{"formula": "Nb2WSi6", "sg": "C222", "xc": "r²SCAN", "plasma frequency [eV]": 2.78, "√⟨v_F²⟩ [×10⁵ m/s]": 3.86, "electrical resistivity times electron MFP [×10⁻¹⁶ Ω m²]": 28.2, "ħω_p,min [eV]": 2.18, "Drude plasma energy (maximum over directions) [eV]": 3.44, "resistivity scaling figure of merit ρλ for the best axis [×10⁻¹⁶ Ω m²]": 22.6}
{"formula": "B2 Mn5 Mo1 W2", "sg": "P4/mbm", "xc": "r²SCAN", "plasma frequency [eV]": 2.43, "√⟨v_F²⟩ [×10⁵ m/s]": 2.12, "electrical resistivity times electron MFP [×10⁻¹⁶ Ω m²]": 19.3, "ħω_p,min [eV]": 1.82, "Drude plasma energy (maximum over directions) [eV]": 3.33, "resistivity scaling figure of merit ρλ for the best axis [×10⁻¹⁶ Ω m²]": 10.9}
{"formula": "Mo2 W1", "sg": "Fmmm", "xc": "r²SCAN", "plasma frequency [eV]": 7.74, "√⟨v_F²⟩ [×10⁵ m/s]": 8.67, "electrical resistivity times electron MFP [×10⁻¹⁶ Ω m²]": 7.49, "ħω_p,min [eV]": 7.36, "Drude plasma energy (maximum over directions) [eV]": 8.01, "resistivity scaling figure of merit ρλ for the best axis [×10⁻¹⁶ Ω m²]": 6.86}
{"formula": "La2Pd4AlSn3", "sg": "P-4m2", "xc": "r²SCAN", "plasma frequency [eV]": 4.23, "√⟨v_F²⟩ [×10⁵ m/s]": 4.96, "electrical resistivity times electron MFP [×10⁻¹⁶ Ω m²]": 14.9, "ħω_p,min [eV]": 3.27, "Drude plasma energy (maximum over directions) [eV]": 4.64, "resistivity scaling figure of merit ρλ for the best axis [×10⁻¹⁶ Ω m²]": 12.4}
{"formula": "Mo1 Ti3", "sg": "Fm-3m", "xc": "r²SCAN", "plasma frequency [eV]": 5.94, "√⟨v_F²⟩ [×10⁵ m/s]": 4.20, "electrical resistivity times electron MFP [×10⁻¹⁶ Ω m²]": 6.18, "transport spin polarization [%]": 37}
{"formula": "Hf1 Pt2 Sc1", "sg": "Cmcm", "xc": "r²SCAN", "plasma frequency [eV]": 4.04, "√⟨v_F²⟩ [×10⁵ m/s]": 4.63, "electrical resistivity times electron MFP [×10⁻¹⁶ Ω m²]": 15.6, "ħω_p,min [eV]": 2.11, "Drude plasma energy (maximum over directions) [eV]": 5.99, "resistivity scaling figure of merit ρλ for the best axis [×10⁻¹⁶ Ω m²]": 7.42}
{"formula": "Ir2 Ru1 Ti3", "sg": "P4/mmm", "xc": "r²SCAN", "plasma frequency [eV]": 4.67, "√⟨v_F²⟩ [×10⁵ m/s]": 4.31, "electrical resistivity times electron MFP [×10⁻¹⁶ Ω m²]": 10.4, "ħω_p,min [eV]": 4.07, "Drude plasma energy (maximum over directions) [eV]": 5.68, "resistivity scaling figure of merit ρλ for the best axis [×10⁻¹⁶ Ω m²]": 6.99}
{"formula": "La2Au3In5", "sg": "Cmc21", "xc": "r²SCAN", "plasma frequency [eV]": 3.11, "√⟨v_F²⟩ [×10⁵ m/s]": 4.60, "electrical resistivity times electron MFP [×10⁻¹⁶ Ω m²]": 25.0, "ħω_p,min [eV]": 2.19, "Drude plasma energy (maximum over directions) [eV]": 3.84, "resistivity scaling figure of merit ρλ for the best axis [×10⁻¹⁶ Ω m²]": 17.0}
{"formula": "Au4 Ba5 Ca1", "sg": "C2/m", "xc": "r²SCAN", "plasma frequency [eV]": 2.15, "√⟨v_F²⟩ [×10⁵ m/s]": 3.35, "electrical resistivity times electron MFP [×10⁻¹⁶ Ω m²]": 37.7, "ħω_p,min [eV]": 1.97, "Drude plasma energy (maximum over directions) [eV]": 2.39, "resistivity scaling figure of merit ρλ for the best axis [×10⁻¹⁶ Ω m²]": 30.0}
{"formula": "Ba8As5S", "sg": "I-4", "xc": "r2SCAN+rVV10", "plasma frequency [eV]": 1.22, "√⟨v_F²⟩ [×10⁵ m/s]": 1.49, "electrical resistivity times electron MFP [×10⁻¹⁶ Ω m²]": 56.5, "ħω_p,min [eV]": 1.20, "Drude plasma energy (maximum over directions) [eV]": 1.26, "resistivity scaling figure of merit ρλ for the best axis [×10⁻¹⁶ Ω m²]": 51.6}
{"formula": "Ga16 Ni7 Ti6", "sg": "Fm-3m", "xc": "r²SCAN", "plasma frequency [eV]": 2.00, "√⟨v_F²⟩ [×10⁵ m/s]": 2.60, "electrical resistivity times electron MFP [×10⁻¹⁶ Ω m²]": 36.1}
{"formula": "Au1 Te5 Y6", "sg": "C2/m", "xc": "r2SCAN+rVV10", "plasma frequency [eV]": 2.34, "√⟨v_F²⟩ [×10⁵ m/s]": 4.72, "electrical resistivity times electron MFP [×10⁻¹⁶ Ω m²]": 43.0, "ħω_p,min [eV]": 2.19, "Drude plasma energy (maximum over directions) [eV]": 2.43, "resistivity scaling figure of merit ρλ for the best axis [×10⁻¹⁶ Ω m²]": 39.5}